Calculated properties

Task: estimate the r²SCAN+rVV10 result for BiTiAsO5 (space group P-1).
Answer: bismuth 6s occupation number per atom 1.7, occupied Bi 6s band center relative to the valence band maximum -8.65 eV, bismuth 6p occupation number per atom 1.4, occupied Bi 6p band center relative to the valence band maximum -3.97 eV, titanium 3d occupation number per atom 2.0 and occupied Ti 3d band center relative to the valence band maximum -3.60 eV

Task: estimate the DFT-r2SCAN result for ZrNbAg2Ge4 (space group P4mm).
Answer: germanium 4s occupation number per atom 1.4, occupied Ge 4s band center relative to the Fermi level -8.88 eV, germanium 4p occupation number per atom 2.8 and occupied Ge 4p band center relative to the Fermi level -3.41 eV

Task: estimate the DFT-r2SCAN result for ordered Sc2Ge0.75Si0.25Te (space group R-3m).
Answer: scandium 3d occupation number per atom 1.8, occupied Sc 3d band center relative to the Fermi level -2.07 eV, germanium 4s occupation number per atom 1.5, occupied Ge 4s band center relative to the Fermi level -8.12 eV, germanium 4p occupation number per atom 3.4 and occupied Ge 4p band center relative to the Fermi level -1.64 eV

Task: estimate the DFT-r2SCAN result for Y5Ni2Pd (space group I4/mcm).
Answer: yttrium 4d occupation number per atom 2.1, occupied Y 4d band center relative to the Fermi level -1.82 eV, nickel 3d occupation number per atom 8.9, occupied Ni 3d band center relative to the Fermi level -2.09 eV, palladium 4d occupation number per atom 9.3 and occupied Pd 4d band center relative to the Fermi level -3.27 eV

Task: estimate the r²SCAN+rVV10 result for C38H30Cl2O2P2Ru (space group P-1).
Answer: ruthenium 4d occupation number per atom 7.1, occupied Ru 4d band center relative to the valence band maximum -2.37 eV, hydrogen 1s occupation number per atom 0.7, occupied H 1s band center relative to the valence band maximum -6.01 eV, carbon 2p occupation number per atom 2.8 and occupied C 2p band center relative to the valence band maximum -4.89 eV

Task: estimate the r²SCAN+rVV10 result for SrMgBi2 (space group I4/mmm).
Answer: bismuth 6s occupation number per atom 1.8, occupied Bi 6s band center relative to the Fermi level -10.81 eV, bismuth 6p occupation number per atom 4.3 and occupied Bi 6p band center relative to the Fermi level -2.29 eV

Task: estimate the DFT-r2SCAN result for Ca2W2N5 (space group C2/m).
Answer: tungsten 5d occupation number per atom 3.7, occupied W 5d band center relative to the Fermi level -5.56 eV, nitrogen 2p occupation number per atom 4.3 and occupied N 2p band center relative to the Fermi level -4.73 eV

Q: What does DFT-r2SCAN give for Sc4RhCu3 (space group Pmmm)?
A: The scandium 3d occupation number per atom is 1.9, the occupied Sc 3d band center relative to the Fermi level is -2.10 eV, the rhodium 4d occupation number per atom is 8.4, the occupied Rh 4d band center relative to the Fermi level is -2.87 eV, the copper 3d occupation number per atom is 9.7 and the occupied Cu 3d band center relative to the Fermi level is -3.39 eV.

Q: What does DFT-r2SCAN give for YAgGa3 (space group I4mm)?
A: The yttrium 4d occupation number per atom is 2.1, the occupied Y 4d band center relative to the Fermi level is -2.52 eV, the silver 4d occupation number per atom is 9.7, the occupied Ag 4d band center relative to the Fermi level is -5.93 eV, the gallium 4s occupation number per atom is 1.1 and the occupied Ga 4s band center relative to the Fermi level is -6.96 eV.

Task: estimate the DFT-r2SCAN result for La2MgCo (space group P4/mmm).
Answer: lanthanum 5d occupation number per atom 2.6, occupied La 5d band center relative to the Fermi level -1.61 eV, lanthanum 4f occupation number per atom 0.2, occupied La 4f band center relative to the Fermi level -1.10 eV, cobalt 3d occupation number per atom 7.7 and occupied Co 3d band center relative to the Fermi level -2.00 eV

Task: estimate the DFT-r2SCAN result for Ti6PdIn (space group Pm-3).
Answer: titanium 3d occupation number per atom 2.9, occupied Ti 3d band center relative to the Fermi level -1.13 eV, palladium 4d occupation number per atom 9.1, occupied Pd 4d band center relative to the Fermi level -3.73 eV, indium 5s occupation number per atom 1.2 and occupied In 5s band center relative to the Fermi level -6.49 eV

Task: estimate the DFT-r2SCAN result for Rh3ZnIn2 (space group P4/mmm).
Answer: rhodium 4d occupation number per atom 8.6, occupied Rh 4d band center relative to the Fermi level -2.28 eV, zinc 3d occupation number per atom 10, occupied Zn 3d band center relative to the Fermi level -6.99 eV, indium 5s occupation number per atom 1.0 and occupied In 5s band center relative to the Fermi level -6.85 eV

Task: estimate the DFT-r2SCAN result for La4ScAg (space group P4/mmm).
Answer: lanthanum 5d occupation number per atom 2.4, occupied La 5d band center relative to the Fermi level -1.02 eV, lanthanum 4f occupation number per atom 0.1, occupied La 4f band center relative to the Fermi level -0.71 eV, scandium 3d occupation number per atom 1.6 and occupied Sc 3d band center relative to the Fermi level -0.74 eV

Task: estimate the r²SCAN+rVV10 result for C20H11ClN2O3 (space group P-1).
Answer: nitrogen 2p occupation number per atom 3.8, occupied N 2p band center relative to the valence band maximum -4.63 eV, chlorine 3p occupation number per atom 5.1 and occupied Cl 3p band center relative to the valence band maximum -3.56 eV

Q: What does r²SCAN+rVV10 give for YSBr (space group Pmmn)?
A: The yttrium 4d occupation number per atom is 1.7, the sulfur 3p occupation number per atom is 4.8, the occupied S 3p band center relative to the valence band maximum is -1.46 eV, the bromine 4p occupation number per atom is 5.4 and the occupied Br 4p band center relative to the valence band maximum is -1.70 eV.

Task: estimate the r²SCAN+rVV10 result for Ag2AuTe2 (space group C2/m).
Answer: silver 4d occupation number per atom 9.9, occupied Ag 4d band center relative to the Fermi level -4.44 eV, gold 5d occupation number per atom 9.6, occupied Au 5d band center relative to the Fermi level -4.36 eV, tellurium 5s occupation number per atom 1.9 and occupied Te 5s band center relative to the Fermi level -11.64 eV